Computed values

r2SCAN gives C2CoY [No. 38] a nearest-neighbour C–C distance of 1.38 Å, a minimum Co–C interatomic distance of 1.92 Å and a minimum Y–C interatomic distance of 2.63 Å.